First-principles data

* C$_{30}$H$_{34}$ in P-1: r²SCAN+rVV10 shifted to the HSE06 gap calculated onset above band gap 0.00 eV, onset of direct absorption at 10 per μm 2.98 eV, direct absorption at 589 nm 4.1 per μm, efficiency of an ideal solar cell 0.5 μm thick by direct absorption 31.6 %
* AuPd$_3$ in I4/mmm, (100) biaxial strain, ε = -2.25%: PET-OMat-S (machine-learned potential) lowest optical phonon at the zone centre (negative if imaginary) 118.2 cm⁻¹
* GaCu$_3$Zr$_4$ in Pmm2: DFT (r2SCAN) field gradient Vzz (Ga) 7.62 ×10²¹ V/m², field gradient's asymmetry (Ga) 0.05, quadrupole coupling size (Ga) 31.5 MHz, highest NQR line (Ga) 15.8 MHz
* K2ReF6 in P42/mnm: DFT (r2SCAN) net magnetic moment 0.33 μB/atom
* MoSi$_2$(110)/monolayer PtSe$_2$ junction: r²SCAN+rVV10 with HSE06 band edges (remark: this method failed a lab check: a barrier's change between two contacts, against spectra) electron barrier 0.834 eV, hole barrier 0.908 eV
* Tl$_5$NaBr$_6$ in C2/m: r²SCAN+rVV10 mean electron effective mass 0.39 m_e
* AlIn$_2$Pd$_2$ in P-3m1: DFT (r2SCAN) shear modulus 51.1 GPa, Young's modulus 134 GPa, Poisson ratio 0.31, density 8.46 g/cm³, hydrostatic bulk modulus 117 GPa, universal anisotropy index 0.28
* phenacite-type Ge$_3$N$_4$, Al-for-Ge substitution: r²SCAN with HSE06 band edges (remark: further charges may be stable) zero phonon line (electron capture at charge 0) 2.75 eV, relaxation energy (electron capture at charge 0) 0.73 eV, mean phonon energy (electron capture at charge 0) 62 meV, lower bound on the Huang Rhys factor (electron capture at charge 0) 11.7, classical barrier to nonradiative capture (electron capture at charge 0) 1.39 eV, emission peak if radiative (electron capture at charge 0) 2.02 eV